We ran PET-MAD, harmonic, at constant volume, on a structure that the potential relaxed and DFT didn't on hexagonal PtRh2La3 (space group P63/mmc, hexagonal) (at: M) and found that its harmonic heat capacity at 298 K by a learned potential is 146.4 J/(mol K).
When monoclinic CuK17C18O18N18 (space group C2, monoclinic) is calculated with a learned potential, harmonic, at constant volume, without any electrons' part, on a structure that the potential relaxed and DFT didn't, the harmonic heat capacity at 298 K by a learned potential is 1087 J/(mol K).